compound, space group, system, method, remark, result
Cu3Ag, C2/m, -, r²SCAN, -, elastic constant (C44) 43.4 GPa; elastic constant (C55) 59.8 GPa; elastic constant (C66) 73.9 GPa; elastic constant (C15) 34.0 GPa; elastic constant (C25) -6.5 GPa; elastic constant (C35) -31.3 GPa
orthorhombic ordered Sn0.5Ge0.5O2, Cmmm, Sb_Sn, r2SCAN with HSE06 band edges, further charges may be stable, transition level above valence band (+1/0) 2.95 eV; transition level below conduction band (+1/0) 0.02 eV